Calculated properties

Task: estimate the r2SCAN result for corundum-type gallium(III) oxide.
Answer: minimum gallium–oxygen bond distance d$_{min}$ 1.93 angstrom

Q: What does r²SCAN+SOC give for D03 AlCu$_3$ (remark: The undoped crystal's own electrons and holes change the coefficient by 10 μV/K or more up to 10²¹ per cm³ at 300 K, up to 10²¹ at 600 K and up to 10²¹ at 900 K, and the second set's often at heavier doping and lower temperature too. Those values hang on the overlap, and on giving electrons and holes the same relaxation time. r2SCAN can close a real gap)?
A: The intrinsic thermopower at 300 K with a scattering rate proportional to the density of states is -2 μV K⁻¹, the intrinsic thermopower at 600 K with a scattering rate proportional to the density of states is -5 μV K⁻¹ and the intrinsic thermopower at 900 K with a scattering rate proportional to the density of states is -7 μV K⁻¹.

Q: What does HSE06 give for Al$_4$PAs$_2$Sb (space group #121)?
A: The calculated energy band gap is 1.83 eV.

Q: What does HSE06 with spin-orbit coupling give for InAlP2 (space group I-42d) (on the r2SCAN structure)?
A: The calculated smallest direct gap is 2.33 eV.
Experimentally, Al0.5In0.5P (alloy, F-43m) has a smallest direct gap of 2.61 eV (film, 6e+17 carriers per cm³, p-type cladding layer in laser structure, photoreflectance).

Task: estimate the r²SCAN+U result for KSn2MoF8 (space group P-1).
Answer: electric field gradient (EFG) V$_{zz}$ at molybdenum nuclei -4.94 ×10²¹ V/m², η$_Q$(Mo) 0.21, Mo NQCC (absolute value) 2.63 MHz and highest ν$_{NQR}$(Mo) 0.782 MHz

Q: What does r²SCAN+U give for Fe$_2$Sr$_3$GeO$_9$ (space group #164)?
A: The Sr 4d PDOS at E$_F$ (states/eV/Sr atom) is 0.010, the Fe 3d PDOS at E$_F$ (states/eV/Fe atom) is 0.076, the Ge 4s PDOS at E$_F$ (states/eV/Ge atom) is 0.004, the Ge 4p PDOS at E$_F$ (states/eV/Ge atom) is 0.008 and the O 2p PDOS at E$_F$ (states/eV/O atom) is 0.27.

Task: estimate the r2SCAN result for Ga$_2$CuPdBa (space group #129).
Answer: electric field gradient (EFG) V$_{zz}$ at barium nuclei -7.62 ×10²¹ V/m², η$_Q$(Ba) 0.00, Ba NQCC (absolute value) 43.5 MHz, highest ν$_{NQR}$(Ba) 21.7 MHz, electric field gradient (EFG) V$_{zz}$ at palladium nuclei 4.82 ×10²¹ V/m² and η$_Q$(Pd) 0.00

Q: What does r2SCAN give for a neutral S vacancy defect (v$_\text{S}$) in RuPS (space group #14) (S-rich)?
A: The E$_f$ is 3.92 eV.

Q: What does HSE06 give for monoclinic potassium hexachlorostannate(IV)?
A: The calculated smallest direct gap is 4.13 eV, the calculated E$_{gap}$ with SO coupling is 4.12 eV and the calculated smallest direct gap including spin–orbit coupling (SOC) is 4.12 eV.

Task: estimate the Boltzmann equation in PET-MAD, on a structure that the potential relaxed and DFT didn't result for YLuO$_2$S (space group #156) (temperature: 300).
Answer: relative weight of the Wigner coherence term in κ$_{lat}$ at 300 K (BTE with an ML interatomic potential) 0.73 %, 4-phonon scattering normalised by total scattering for heat-transporting modes at 300 K (phonon Boltzmann equation, MLFF) 4.3 %, MFP below which phonons contribute 50% of κ$_{lat}$ at 300 K (ML potential, BTE) 49.8 nm, lattice thermal conductivity along the a axis at 300 K from the Boltzmann transport equation with a machine learning interatomic potential 13.79 W/m·K, b-axis lattice thermal conductivity at 300 K (machine-learned interatomic potential, phonon BTE) 13.79 W/m·K and lattice thermal conductivity along the c axis at 300 K (BTE, MLIP) 9.15 W/m·K

Task: estimate the r2SCAN result for the 189Os Mössbauer effect in OsLu$_3$ (space group #62).
Answer: isomer shift δ at the Os site referred to the iridium-189 source -2.30 mm/s

Task: estimate the r2SCAN result for ordered Sc$_{0.75}$Ga$_{0.25}$N (space group #139) (at 7.5 GPa) (remark: without LO-TO splitting).
Answer: ω$_{max}$(Γ) 599 cm⁻¹